Compound, Space group, Theory, Result
MgHg2Zn2S5, Imm2, DFT (r2SCAN), unit cell volume 452.4 Å³; number of formula units Z 2
RuBe3, I4mm, DFT (r2SCAN), cell volume V (Z = 2) 74.64 Å³; volume per atom 9.330 Å³